DFT results

r2SCAN predicts that Ni₂CuGa₂ (P4/mbm) has a Ni-3d N(E_F) per eV per Ni atom of 0.60, a Cu-3d N(E_F) per eV per Cu atom of 0.093, a Ga-4s N(E_F) per eV per Ga atom of 0.030 and a Ga-4p N(E_F) per eV per Ga atom of 0.27.
r2SCAN predicts that CrNi₂Pt (P4/mmm) has a Cr-3d N(E_F) per eV per Cr atom of 0.91, a Ni-3d N(E_F) per eV per Ni atom of 0.90 and a Pt-5d N(E_F) per eV per Pt atom of 0.46.
r2SCAN predicts that Y3P2Se (P-3m1) has an Y-4d N(E_F) per eV per Y atom of 0.35, a P-3p N(E_F) per eV per P atom of 0.047 and a Se-4p N(E_F) per eV per Se atom of 0.046.
r2SCAN predicts that Mg₃Ir₂Al (Fd3̄m) has an Ir-5d N(E_F) per eV per Ir atom of 0.29 and an Al-3p N(E_F) per eV per Al atom of 0.27.